DFT results

Calculations on a nanosheet of CdI2-type PtSe2 (1 layer thick) with PBE+D3(BJ) yield an energy of cleavage of 0.65 J/m². With MS2, we obtain for IrCu3Al8 (C222) a computed band-gap energy of 0.00 eV.